{"formula": "Ti₃Te", "sg": "P6₃/mmc", "xc": "HSE12s", "remark": "doubtful: it includes the strain energy of another functional's geometry", "structural energy difference relative to the Pm-3n form [meV per atom]": 67.60}